DFT results

CaRuNiGa2 (I-4m2) / r2SCAN / ρph(300 K) in the ab plane 31.58 μΩ-cm / c-axis ρe-ph at room temperature 212.5 μΩ-cm / electron-phonon interaction constant lambda 0.260 / electronic mean free path at room temperature 7.456 nm
RhCu5 (P4/mmm) / PBEsol / ρph(300 K) in the ab plane 5.977 μΩ-cm / c-axis ρe-ph at room temperature 10.66 μΩ-cm / electron-phonon interaction constant lambda 0.222 / electronic mean free path at room temperature 14.18 nm
YMgB4 (P6/mmm), m/n superlattice, m = 1, n = 1 / PBEsol / ρph(300 K) in the ab plane 28.14 μΩ-cm / c-axis ρe-ph at room temperature 42.11 μΩ-cm / electron-phonon interaction constant lambda 0.590 / electronic mean free path at room temperature 5.579 nm
Pt3Rh (P6_3/mmc) / r2SCAN / ρph(300 K) in the ab plane 25.95 μΩ-cm / c-axis ρe-ph at room temperature 33.93 μΩ-cm / electron-phonon interaction constant lambda 1.050 / electronic mean free path at room temperature 2.076 nm
LaPd2Ga3 (P6/mmm) / r2SCAN / ρph(300 K) in the ab plane 18.57 μΩ-cm / c-axis ρe-ph at room temperature 19.06 μΩ-cm / electron-phonon interaction constant lambda 0.522 / electronic mean free path at room temperature 7.653 nm
TiTaCuC (R3m), cell parameters taken from TiTaAuC / PBEsol (remark: doubtful: a control may not isolate what it is meant to, or may not be quite as described) / ρph(300 K) in the ab plane 92.03 μΩ-cm / c-axis ρe-ph at room temperature 160.6 μΩ-cm / electron-phonon interaction constant lambda 0.525 / electronic mean free path at room temperature 3.952 nm
CaInGe (P3m1) / r2SCAN (remark: doubtful) / ρph(300 K) in the ab plane 72.08 μΩ-cm
CaScB4 (P6/mmm) / PBEsol / ρph(300 K) in the ab plane 12.38 μΩ-cm / c-axis ρe-ph at room temperature 101.5 μΩ-cm / electron-phonon interaction constant lambda 0.278 / electronic mean free path at room temperature 11.05 nm
ScSe (P-6m2) / PBEsol / ρph(300 K) in the ab plane 45.97 μΩ-cm / c-axis ρe-ph at room temperature 64.47 μΩ-cm / electron-phonon interaction constant lambda 0.557 / electronic mean free path at room temperature 2.338 nm